First-principles data

formula & space group & case & theory & remark & result \\
\hline
Au6ZnSn & C2/m & - & r2SCAN meta-GGA & - & average volume per atom 18 Å3/atom \\
amorphous Hf–Si–O (16.7 at.% Hf, 16.7 at.% Si and 66.7 at.% O) & - & substitutional germanium impurity at the silicon site & HSE06 hybrid DFT & this method missed its lab check; a learned potential made the glass; often inside a band & σ[ε_vert(-1→-2) − E_VBM] over sites 0.57 eV \\